DFT results

MACE-MPA-0 (machine-learned potential) run on tantalum niobium selenide TaNbSe5 (space group #107) finished: cell volume V = 567.1 Å³, number of formula units Z = 2
r2SCAN+rVV10 run on CdSbO2F (space group #11) finished: cell volume V = 152.2 Å³, number of atoms in the cell = 10
PET-OMAD-S (machine-learned potential) run on In3AlGa2P3As3 (space group Cm) finished: cell volume V (Z = 2) = 577.8 Å³
r²SCAN run on CaYIr intermetallic (space group #216) finished: cell volume V = 312.2 Å³, number of formula units Z = 4, volume per atom = 26.02 Å³
r²SCAN run on zinc aluminum molybdenum oxide ZnAlMoO4 (space group #160) finished: cell volume V (hexagonal axes) = 859.3 Å³, number of atoms in the cell = 84, volume per atom = 10.23 Å³
PET-OMAD-S (machine-learned potential) run on famatinite Cu3SbS4 (space group #121) finished: cell volume V = 303.1 Å³, number of atoms in the cell = 16
r²SCAN run on AlIn5N3As3 (space group #156) finished: cell volume V = 246.8 Å³, number of formula units Z = 1
SevenNet-l3i5+D3(BJ) (machine-learned potential) run on Cd5Se2STe2 (space group #44) finished: cell volume V = 602.5 Å³, number of atoms in the cell = 20, volume per atom = 30.12 Å³